Q: What does SG4 give for trigonal SrCaNI [#164] (remark: without LO-TO splitting)?
A: The highest optical phonon frequency at Γ is 432 cm⁻¹.

Task: estimate the DFT (r2SCAN) result for tetragonal MnPdPt$_{2}$ [#123].
Answer: worst-axis ρ$_{0λ}$ 8.55 ×10⁻¹⁶ Ω m² and spin polarization P of the electric current 21 %

Q: What does DFT (r2SCAN) give for orthorhombic BaIn$_{2}$Sn$_{4}$ [#65]?
A: The zz component of the Ba electric-field-gradient tensor in its principal axis system is 5.38 ×10²¹ V/m², the barium electric field gradient (EFG) asymmetry parameter is 0.28, the magnitude of the Ba quadrupole coupling constant is 30.7 MHz, the highest NQR transition frequency for Ba is 15.6 MHz, the zz component of the In electric-field-gradient tensor in its principal axis system is 5.72 ×10²¹ V/m² and the indium electric field gradient (EFG) asymmetry parameter is 0.20.

Q: What does r2SCAN+rVV10 give for RaPuCl6 [R-3]?
A: The Pu spin moment magnitude (with SOC) is 3.67 μ_B and the net spin magnetisation including spin-orbit coupling is 3.84 μB per formula unit.

Task: estimate the DFT (r2SCAN) result for monoclinic Nb$_{2}$WSiGe$_{5}$ [#5].
Answer: lattice parameter a 4.884 Å, b-axis length 8.532 Å, lattice constant c 6.696 Å, theoretical density 9.056 g/cc, ⟨d$_{NN}$⟩ 2.611 Å and cell angle beta (conventional cell) 90.11 deg

Q: What does DFT (r2SCAN) give for the (21$\bar{3}$1) face of rhombohedral PbLa$_{3}$O$_{6}$ [#148] (remark: perhaps lowered by a distortion)?
A: The specific surface energy is 0.8 J/m².

Task: estimate the DFT (r2SCAN) result for tetragonal La$_{2}$ZrPd$_{9}$ [#123].
Answer: plasma energy ħω_p 3.9 eV, r.m.s. band velocity at the Fermi level 0.65 ×10⁶ m/s, ħω_ln 13 meV, coupling-weighted RMS phonon energy 15 meV, λ⟨ω²⟩ 30 meV² and phonon energy ħω where cumulative λ(ω) reaches λ/2 14 meV

Q: What does DFT (r2SCAN) give for Zn2ZrO4 [Imma]?
A: The E$_{form}$ is -2.4 eV per atom.

Q: What does DFT (r2SCAN) give for CaY2Te4 [P2/m]?
A: The bulk modulus B is 35 GPa.

Q: What does DFT (LDA) give for trigonal HfW$_{3}$Se$_{7}$Te [#156]?
A: The N(E) within ~0.4 eV of E$_{F}$ is 0.164 states/eV per atom.

Q: What does DFT (r2SCAN) give for orthorhombic Tb$_{3}$OsB$_{7}$ [#63]?
A: The bulk modulus B is 183 GPa.

Task: estimate the r2SCAN+rVV10 result for Ni5AlTe2 [I4/mmm].
Answer: d ln μ/d ln V of the magnetic moment μ 4.51 and inverse volume compressibility 45.5 GPa

Q: What does DFT (r2SCAN) give for orthorhombic Ti$_{3}$TaCo$_{4}$Al$_{4}$ [#25] (under biaxial strain of -0.5% in the (001) plane)?
A: The lattice parameter a is 3.649 Å, the b-axis length is 3.709 Å, the lattice constant c is 12.03 Å, the theoretical density is 6.815 g/cc, the ⟨d$_{NN}$⟩ is 2.603 Å and the shortest Ta–neighbor distance in the first coordination shell is 2.603 Å.

Task: estimate the DFT (r2SCAN) result for Ca3Ni2 [R-3].
Answer: cell volume per atom 25 A^3/atom

Q: What does DFT (r2SCAN) give for Sc2Cu3 [Cmce]?
A: The cell volume per atom is 16 A^3/atom.

Task: estimate the r2SCAN+rVV10 result for trigonal ordered MgTe$_{0.8}$S$_{0.2}$ [#156].
Answer: bulk modulus B 41 GPa

Task: estimate the DFT (r2SCAN) result for orthorhombic Ba$_{2}$RuRhGa$_{6}$ [#71].
Answer: CIELAB lightness L* 75, a* 3, CIELAB b* -1 and chroma in the CIE L*a*b* colour space 4

Task: estimate the PET-MAD-S 1.6 (machine-learned potential) result for Al incorporated on the Ga sublattice (Al$_\text{Ga}$) in triclinic Ca$_{3}$Ag$_{3}$Ga [#2] (1 in every 4 substituted).
Answer: energy of substitution 0.3 eV

Task: estimate the DFT (r2SCAN) result for orthorhombic Nb$_{2}$Au$_{2}$Al [#65].
Answer: NN Au–Al separation 2.53 Å and shortest Nb–Nb distance 2.73 Å

Task: estimate the r2SCAN+rVV10 result for monoclinic ordered In$_{0.5}$Al$_{0.5}$S [#12] (at a temperature of 300 K).
Answer: median v$_{g}$ (heat carriers, lowest-κ direction) 1.4 km s⁻¹ and median heat-carrier lifetime in the least thermally conductive direction 13 ps

Task: estimate the DFT (r2SCAN) result for trigonal La$_{2}$MgZn$_{6}$ [#164].
Answer: avg. Bader vol. (La) 24.2 Å^3, avg. Bader vol. (Mg) 8.1 Å^3 and avg. Bader vol. (Zn) 21.4 Å^3

Q: What does r2SCAN+rVV10 give for cubic HeAs$_{2}$O$_{3}$ [#227]?
A: The zz component of the He electric-field-gradient tensor in its principal axis system is -0.023 ×10²¹ V/m², the helium electric field gradient (EFG) asymmetry parameter is 0.00, the zz component of the As electric-field-gradient tensor in its principal axis system is -29.1 ×10²¹ V/m², the arsenic electric field gradient (EFG) asymmetry parameter is 0.00, the magnitude of the As quadrupole coupling constant is 219 MHz and the highest NQR transition frequency for As is 110 MHz.

Q: What does hybrid DFT (HSE06) give for monoclinic Rb$_{3}$Pa$_{2}$UN$_{6}$ [#12]?
A: The theoretical band gap is 2.8 eV.

Task: estimate the DFT (r2SCAN) result for monoclinic MnNi$_{8}$Al$_{2}$ [#12].
Answer: m(Mn) 3.54 μ_B